First-principles data

PET-MAD-S 1.6+D3(BJ) (machine-learned potential) predicts that cinnabar-type HgSe (P3221) has a volume of the unit cell (6 atoms) of 160.2 Å³.